Calculated properties

We ran r²SCAN+rVV10 on Bi$_{2}$CdK$_{4}$ (space group C222$_{1}$) and found that its formation energy per atom is -0.47 eV per atom.
When C$_{3}$H$_{6}$N$_{8}$O$_{3}$ (space group P2$_{1}$/c) is calculated with r²SCAN+rVV10, the formation energy per atom is -0.04 eV per atom.
We ran vdW-DF-cx on AgBaNaSe$_{4}$V (space group I$\bar{4}$) (remark: doubtful: it includes the strain energy of another functional's geometry) and found that its formation energy per atom is -0.93 eV per atom.